Compound	Symmetry	Theory	S_vib at 50 K [J/(mol K)]	S_vib at 100 K [J/(mol K)]	S_vib at 200 K [J/(mol K)]	S_vib at 298 K [J/(mol K)]	S_vib at 600 K [J/(mol K)]	S_vib at 1000 K [J/(mol K)]	experiment
monoclinic Tb(OH)2Cl	P21/m, monoclinic	r2SCAN+rVV10	9.0	30.0	72.6	108.6	187.8	252.6	-
hexagonal Dy3NiGaSe7 (dysprosium nickel gallium selenide)	P63, hexagonal	r²SCAN	65	182	355	468	673	824	-
jacobsite (manganese ferrite) (MnFe2O4)	-	r2SCAN+U	4.9	25.2	79.1	128.1	234.5	320.6	standard entropy = 154 J/(mol K) (cubic, 298 K)
Ba3Mn2O6	I4/mmm	r2SCAN+U	22	78	192	283	461	598	-
monoclinic ThPo2Br2	C2/m, monoclinic	r2SCAN+rVV10	56.0	120.5	200.0	248.5	335.0	398.5	-
PtGeS	Pca21	r²SCAN	5.4	22.2	56.1	81.6	130.8	168.6	-
monoclinic SrYAgTe3 (strontium yttrium silver telluride)	P21/m, monoclinic	r2SCAN+rVV10	48.6	120.6	214.2	271.8	375.6	451.8	-
monoclinic BaCaFe4O7 (barium calcium iron oxide)	Cc, monoclinic	r2SCAN+U	31	95	216	312	514	672	-
monoclinic CaSnV2O8 (calcium tin vanadium oxide)	C2/m, monoclinic	r²SCAN	17	59	151	230	403	546	-
orthorhombic AuAlTe2 (gold aluminum telluride)	Ibam, orthorhombic	r2SCAN+rVV10	42.0	82.8	138.4	175.2	242.8	293.2	-
monoclinic Sr2YAg5S6 (strontium yttrium silver sulfide)	C2/m, monoclinic	r²SCAN	95	228	423	552	788	966	-
tetragonal germanium disulfide (GeS2)	P42/nmc, tetragonal	r2SCAN+rVV10	8.4	25.2	57.3	81.9	130.5	167.7	GeS2 (phase not stated): standard entropy = 87 J/(mol K) (298 K)
tetragonal CeFeGe3 (cerium iron germanide)	I4mm, tetragonal	r²SCAN	18.5	61.5	129.5	175.5	260.0	323.0	-
δ-strontium metasilicate (SrSiO3)	-	r²SCAN	7.5	25.5	62.5	93.5	163.5	222.5	SrSiO3 (C2/c): standard entropy = 96.6 J/(mol K) (298 K)
In3S4	Fd-3m	r²SCAN	37.1	96.6	191.8	255.5	373.8	462.0	-
KCuF3	P4/mbm	r²SCAN	11.5	44.0	102.0	144.0	226.0	288.5	-